Simulation summary

Formula; Space group; Functional; Result
CrMn3Co4; I4/mmm; r2SCAN meta-GGA; "plasma frequency 2.87 eV; rms Fermi velocity 2.81 ×10⁵ m/s; resistivity times mean free path 19.9 ×10⁻¹⁶ Ω m²; lowest plasma frequency 2.38 eV; highest plasma frequency 3.09 eV; resistivity times mean free path along best axis 16.7 ×10⁻¹⁶ Ω m²"
La-Co-Ni compound LaCo3Ni2; P6/mmm; r2SCAN meta-GGA; "plasma frequency 4.29 eV; rms Fermi velocity 3.33 ×10⁵ m/s; resistivity times mean free path 10.6 ×10⁻¹⁶ Ω m²; spin polarisation of current 20 %"